Simulation summary

[r²SCAN] TaBeB (space group I41md): unit-cell volume (Z = 4) = 118.3 Å³
[r²SCAN+rVV10] Ni2Cu (space group P-3m1): unit-cell volume (Z = 1) = 32.02 Å³, volume per atom = 10.67 Å³
[r²SCAN] monoclinic TlInSe (space group C2/m, No. 12): unit-cell volume (12 atoms) = 365.6 Å³
[LDA] rhombohedral SrCO3 (space group R3m, No. 160): unit-cell volume (hexagonal axes, Z = 3) = 179.1 Å³
[PBEsol] Pb3ZrNb2O9 (space group P4mm): unit-cell volume (Z = 1) = 204.5 Å³, volume per atom = 13.64 Å³
[HSE06] trigonal TlPbGaH6 (space group P3m1, No. 156): unit-cell volume (Z = 1) = 132.0 Å³
[SevenNet-l3i5 (machine-learned potential)] orthorhombic Pb2TiSnO6 (space group Pmm2, No. 25): unit-cell volume (10 atoms) = 137.9 Å³, volume per atom = 13.79 Å³
[r²SCAN+D4] N2SeS2O2 (space group C2/c): unit-cell volume = 498.7 Å³, number of atoms in the cell = 28
[LDA] monoclinic InGaSb2 (space group Cm, No. 8): unit-cell volume = 246.2 Å³, number of formula units Z = 2
[PBEsol] cubic Sc3CuO (space group Pm-3m, No. 221): unit-cell volume (5 atoms) = 78.60 Å³
[PBEsol] hexagonal TiZrCGe (space group P-6m2, No. 187): unit-cell volume (8 atoms) = 116.5 Å³
[LDA] hexagonal WZrS4 (space group P-6m2, No. 187): unit-cell volume = 111.8 Å³, number of formula units Z = 1